Computed values

BaMgCoN2 (C2/m) by r2SCAN -> total magnetic moment per formula unit 0.00 μB
tetragonal Pb2BiO2I2F (P4/nmm) by r2SCAN+rVV10 -> total magnetic moment per formula unit 0.00 μB
H8Mn3P2O12 (P21/c) by TPSSh (remark: not the ground state) -> total magnetic moment per formula unit 15.0 μB
monoclinic NbVSe4 (Pm) by HSE06+D3(BJ) (remark: another spin order may be lower) -> total magnetic moment per formula unit 2.00 μB